Calculated properties

| formula | space group | case | method | result |
|---|---|---|---|---|
| Ca2Rh2Tl3 | C2/m | - | DFT (r2SCAN) | 4d orbital population per Rh atom (occupied states) 8.6; DOS-weighted average of E − E_F over occupied Rh 4d states -1.84 eV; 6s orbital population per Tl atom (occupied states) 1.4; DOS-weighted average of E − E_F over occupied Tl 6s states -6.83 eV; 6p orbital population per Tl atom (occupied states) 2.2; DOS-weighted average of E − E_F over occupied Tl 6p states -2.65 eV |
| monoclinic SnGe8C | No. 8 | neutral interstitial Ge (Ge_i), 30-site supercell | GFN1-xTB (tight binding) | average DOS within approximately ±0.4 eV of the Fermi level 0.292 states/eV per atom |
| tetragonal Ba3RhO5 | No. 127 | - | DFT (r2SCAN) | average Bader volume of Ba 23.4 Å3; average Bader volume of Rh 17.0 Å3; average Bader volume of O 14.8 Å3 |
| BaCuGaGe2 | I-4m2 | on the lattice of BaAgGaGe2 | DFT (PBEsol) | average DOS within approximately ±0.2 eV of the Fermi level 0.316 states/eV per atom; intraband plasma frequency ω_p (isotropic average) 3.148 eV; in-plane Drude plasma frequency 3.269 eV; intraband plasma frequency ω_p (E ∥ c) 2.891 eV; bulk resistivity × MFP, directional mean 31.31 10⁻¹⁶ Ω m²; ρλ perpendicular to the c-axis 29.57 10⁻¹⁶ Ω m² |
| Sc4FeCo | P4/mmm | - | DFT (r2SCAN) | Sc–Co nearest-neighbor distance 2.72 Å; Sc–Fe nearest-neighbor distance 2.73 Å |
| P4/mbm Hf3Si2(100) on C2/c ZnSiO3(110) | - | - | r2SCAN+rVV10 | shortest interfacial contact distance 1.99 Å; potential step due to the interface dipole -1.57 eV |
| Sc2Co | I4/mcm | - | DFT (r2SCAN) | lightness (L*) 78; a* coordinate in CIELAB color space 0.00; CIE b* 3; chroma (C*_ab) 3 |
| hexagonal Ti3Co2Au3 | No. 189 | at 4 GPa | DFT (r2SCAN) | average DOS within approximately ±0.2 eV of the Fermi level 0.684 states/eV per atom |
| trigonal SrHgNiF6 | No. 163 | - | r2SCAN+U | on-site magnetic moment m_Ni 1.75 μB |
| monoclinic V4CTe5 | No. 12 | - | r2SCAN+rVV10 | enthalpy of formation -0.40 eV/atom |
| tetragonal MgPd5Cu4 | No. 123 | - | DFT (r2SCAN) | plasma frequency ω_p 5.49 eV; RMS Fermi velocity 7.98 ×10⁵ m/s; product of resistivity and mean free path 13.3 ×10⁻¹⁶ Ω m²; minimum plasma frequency 4.96 eV; largest intraband plasma frequency 5.74 eV; best-axis ρλ 12.2 ×10⁻¹⁶ Ω m² |
| tetragonal MoPtAl2 | No. 123 | biaxially strained by -2% in the (001) plane | DFT (r2SCAN) | frequency of the lowest Γ-point optical mode (negative values denote imaginary frequencies) 117.2 1/cm |